Computed values

Formula	Space group	Functional	Mean linear thermal expansion at 300 K by r2SCAN [10⁻⁶/K]	Mean linear thermal expansion from 300 to 1000 K by r2SCAN [10⁻⁶/K]	Mean Grüneisen parameter at 300 K by r2SCAN	Thermal pressure coefficient at 300 K by r2SCAN [MPa/K]
BeAlB3O7	#215	r²SCAN, quasi-harmonic to first order	3.6	6.1	0.88	2.17
Cu3AsSe3S	Cm	r²SCAN, quasi-harmonic to first order	12.1	13.2	1.30	2.49
Mg2ZrO4	#12	r²SCAN, quasi-harmonic to first order	7.6	9.3	1.29	3.07